DFT results

Cs3BiO3 (P213) / r²SCAN+SOC / bandgap (r2SCAN, SOC included): 3.55 eV